Simulation summary

Cs₂Ag₂HfSe₃S (space group P1) / r2SCAN meta-GGA / unit cell volume 284.1 Å³ / number of atoms in the cell 9
Rb₂SnF₆ (space group P3̄m1) / DFT (PBE) / conventional cell volume 163.9 Å³ / number of formula units Z 1 / volume per atom 18.22 Å³